Simulation summary

DFT (PBEsol) predicts that orthorhombic GeK2Mg3P4 in C222 has a volume of the conventional unit cell (20 atoms) of 481.8 Å³ and a volume per atom of 24.09 Å³.
hybrid DFT (HSE06) gives orthorhombic Ag2S4SnSr in I222 a cell volume V (Z = 2) of 389.0 Å³ and a volume per atom of 24.31 Å³.
hybrid DFT (HSE06) predicts that rhombohedral BiIn2Se in R-3m has a cell volume V (hexagonal axes) of 330.8 Å³ and a number of formula units Z of 3.
DFT (LDA) predicts that hexagonal SZn in P63/mmc has a unit cell volume (4 atoms) of 61.95 Å³ and a volume per atom of 15.49 Å³.
hybrid DFT (HSE06) gives LiS in I4/mcm a unit cell volume (16 atoms) of 329.6 Å³ and a volume per atom of 20.60 Å³.
Stillinger-Weber (force field) gives orthorhombic ordered CdSe0.5S0.5 in Cmmm a unit cell volume of 459.3 Å³ and a number of atoms in the cell of 16.
DFT (r2SCAN) predicts that Ag7Pb in Fm-3m has a unit cell volume (32 atoms) of 594.8 Å³.
r2SCAN+D3(BJ) predicts that C24H15BiF6O8S8 in P-1 has a unit-cell volume of 699.0 Å³ and a number of formula units Z of 1.